DFT results

Calculations on CuSnTi2 [#139] with PET-OMat, harmonic, at constant volume, on a structure that the potential relaxed and DFT didn't yield a harmonic vibrational heat capacity at T = 298 K using a machine-learning force field (MLFF) of 94.4 J/(mol K).